Computed values

ZrAl3-type Pd3In (space group No. 139) / PBEsol / unit-cell volume (16 atoms): 250.2 Å³